Compound & Space group & Method & Result \\
\hline
Ni$_{3}$O$_{4}$ spinel & - & r2SCAN & unit cell volume 518.1 Å³; number of formula units Z 8 \\
RbRuF6 & R-3m & MACE-MPA-0 (machine-learned potential) & unit-cell volume (hexagonal axes, Z = 3) 460.9 Å³ \\
GaBN$_{2}$ & R3m & WC & unit cell volume (hexagonal axes) 106.0 Å³; number of formula units Z 3; volume per atom 8.831 Å³ \\
Pt$_{7}$Ca$_{3}$Si$_{4}$ & C2/m & r2SCAN & volume of the conventional unit cell 474.3 Å³; number of formula units Z 2 \\
kesterite-type copper cadmium tin selenide & - & r²SCAN+rVV10 & cell volume 386.9 Å³; number of atoms in the cell 16 \\
CdAu$_{2}$GeTe$_{4}$ & Amm2 & MACE-MPA-0 (machine-learned potential) & unit cell volume 533.2 Å³; number of atoms in the cell 16; volume per atom 33.33 Å³ \\
CaRh3Ge2 & P6/mmm & r²SCAN+SOC & volume of the unit cell 102.1 Å³; number of formula units Z 1 \\
Rh$_{3}$Ta$_{2}$Y & P4/mmm & r2SCAN & volume of the conventional unit cell 105.6 Å³; number of formula units Z 1 \\
ZrSc$_{4}$Ag & P4/mmm & MACE-MPA-0 (machine-learned potential) & volume of the unit cell (Z = 1) 139.0 Å³ \\
Pb2Hg2SeTe3 & R-3m & PBEsol & volume of the unit cell (hexagonal axes) 693.5 Å³; number of formula units Z 3; volume per atom 28.90 Å³ \\
BiMgRb & P4/nmm & PBEsol & unit cell volume 210.5 Å³; number of formula units Z 2 \\
Fe3Te & Pmmn & r²SCAN+rVV10 & volume of the unit cell (Z = 2) 135.5 Å³ \\
Al$_{2}$TeO$_{6}$ & P-31m & r2SCAN & unit cell volume (Z = 1) 83.34 Å³ \\
A15 SnZr$_{3}$ & - & PBEsol & conventional cell volume (Z = 2) 172.4 Å³ \\
thorium oxyfluoride (ThOF$_{2}$) & P6$_{3}$/mmc & HSE06 & cell volume V 103.4 Å³; number of atoms in the cell 8 \\
thallium iodide (TlI) & Fm-3m & PBE & unit cell volume 361.9 Å³; number of atoms in the cell 8 \\